formula  space group  theory  remark  result
beta-HgS  F-43m  DFT-PBEsol  -  volume of the unit cell 204.2 Å³; number of atoms in the cell 8
Ta₂NbN₃  Imm2  MACE-MPA-0 (machine-learned potential)  -  volume of the unit cell (Z = 4) 272.5 Å³
Cs₂MnPtI₆  P3̄m1  DFT-PBE  -  volume of the unit cell 414.7 Å³; number of formula units Z 1
CdGa₂S₂Se₂  P1  DFT-PBEsol  -  volume of the unit cell (Z = 1) 166.2 Å³; volume per atom 23.74 Å³
LaNb₂N₄  C2/m  DFT-r2SCAN  -  volume of the unit cell 201.3 Å³; number of formula units Z 2
Ga₅N₂P₂As  F222  DFT-PBEsol  doubtful: it relaxed to a cell whose proportions differ from the given one's by over 8%  volume of the unit cell (Z = 4) 661.8 Å³; volume per atom 16.54 Å³
CeTc₄P₂  Cmmm  DFT-r2SCAN  -  volume of the unit cell 222.3 Å³; number of formula units Z 2
Hf₃Ge₂As₄  Pnma  r2SCAN+rVV10  -  volume of the unit cell (Z = 4) 661.7 Å³